rhombohedral barium titanate (11-20) on silica(100) [P4₁2₁2]
functional: r2SCAN+rVV10
d_min (film–substrate): 1.61 Å